We ran DFT-PBE on RuZrSi [P-62m, No. 189] and found that its unit cell volume is 145.2 Å³ and its number of atoms in the cell is 9. We ran DFT-r2SCAN on Bi2O2Se [Immm, No. 71] and found that its unit cell volume is 226.1 Å³, its number of formula units Z is 2 and its volume per atom is 22.61 Å³. When SnVWMoS8 [Cm, No. 8] is calculated with rVV10, the unit cell volume (Z = 2) is 471.5 Å³ and the volume per atom is 19.65 Å³. We ran DFT-r2SCAN on AlGa4As5 [Cm, No. 8] and found that its unit cell volume is 455.6 Å³ and its number of formula units Z is 2. When Mo2VN3 [P-6m2, No. 187] is calculated with SevenNet-0 (machine-learned potential), the unit cell volume is 116.4 Å³ and the number of formula units Z is 2. We ran DFT-PBE on TiHfN2O [Cc, No. 9] and found that its unit cell volume is 234.2 Å³ and its number of formula units Z is 4. We ran DFT-PBE on MgTaOs2C4 [P4mm] and found that its unit cell volume (8 atoms) is 96.20 Å³. When ordered Hg0.5Zn0.5S [R3m, No. 160] is calculated with DFT-PBE, the unit cell volume (hexagonal axes, 12 atoms) is 280.1 Å³ and the volume per atom is 23.34 Å³. When PbSeS [P-4m2] is calculated with vdW-DF-cx (remark: doubtful: it relaxed to a cell whose proportions differ from the given one's by over 8%), the unit cell volume (Z = 2) is 169.2 Å³. When CoPuSi2 [P21/m, No. 11] is calculated with DFT-r2SCAN, the unit cell volume is 129.3 Å³, the number of formula units Z is 2 and the volume per atom is 16.16 Å³. We ran DFT-HSE06 on AgGaTe2 [I-42d] and found that its unit cell volume is 493.5 Å³, its number of atoms in the cell is 16 and its volume per atom is 30.85 Å³. We ran SevenNet-l3i5 (machine-learned potential) on Al3PtCo2 [P4/mmm, No. 123] and found that its unit cell volume (Z = 1) is 75.35 Å³. We ran vdW-DF2 on zinc-blende GaSb and found that its unit cell volume (8 atoms) is 270.2 Å³. When HgBaF2Cl2 [R-3m, No. 166] is calculated with DFT-PBEsol, the unit cell volume (hexagonal axes, Z = 3) is 449.9 Å³. When cubic perovskite CdCsF3 [Pm-3m, No. 221] is calculated with DFT-PBEsol, the unit cell volume is 89.14 Å³ and the number of formula units Z is 1. When CdSc3N [Pm-3m] is calculated with DFT-HSE06, the unit cell volume is 88.34 Å³ and the number of formula units Z is 1. We ran DFT-PBEsol on AlCoRuNb [P4mm, No. 99] and found that its unit cell volume (4 atoms) is 54.39 Å³. When Nb2SeS2 [C2/c, No. 15] is calculated with r²SCAN+rVV10, the unit cell volume (40 atoms) is 763.6 Å³. When 3R-CaSi2 is calculated with vdW-DF-C09, the unit cell volume (hexagonal axes, 9 atoms) is 199.0 Å³. When PtGd [Pnma, No. 62] is calculated with DFT-PBE, the unit cell volume (8 atoms) is 183.8 Å³ and the volume per atom is 22.97 Å³. When Li7F [R-3m, No. 166] is calculated with r²SCAN+rVV10, the unit cell volume (hexagonal axes, Z = 6) is 815.0 Å³. When InBN2 [P-6m2] is calculated with rev-vdW-DF2, the unit cell volume is 48.03 Å³ and the number of atoms in the cell is 4. When AlTi3C [Pm-3m, No. 221] is calculated with DFT-PBEsol, the unit cell volume is 71.02 Å³ and the number of atoms in the cell is 5. When ordered Sr0.5Ca0.5Pd2As2 [C2/m, No. 12] is calculated with SevenNet-0 (machine-learned potential), the unit cell volume (20 atoms) is 400.4 Å³. When PtAl3 [Pm-3m] is calculated with DFT-PBEsol, the unit cell volume (Z = 1) is 59.38 Å³. When NiIrSi4 [R-3m, No. 166] is calculated with DFT-PBEsol, the unit cell volume (hexagonal axes, Z = 3) is 254.9 Å³. We ran DFT-PBE on NbScSr2O6 [I4/m, No. 87] and found that its unit cell volume is 268.0 Å³ and its number of atoms in the cell is 20. When CaTiO2Te [P3m1] is calculated with MACE-MPA-0 (machine-learned potential), the unit cell volume (5 atoms) is 83.00 Å³ and the volume per atom is 16.60 Å³. When K2RbTeF [P4/mmm, No. 123] is calculated with DFT-HSE06, the unit cell volume is 156.4 Å³ and the number of formula units Z is 1. We ran r²SCAN+rVV10 on Cu3SiSe4 [I-42m, No. 121] and found that its unit cell volume (16 atoms) is 323.8 Å³. We ran DFT-PBEsol on Ba3Ga4O9 [R-3m] and found that its unit cell volume (hexagonal axes, Z = 3) is 605.7 Å³ and its volume per atom is 12.62 Å³. When Al5N2P3 [R3m, No. 160] is calculated with PET-OMat-S (machine-learned potential), the unit cell volume (hexagonal axes, 30 atoms) is 492.0 Å³.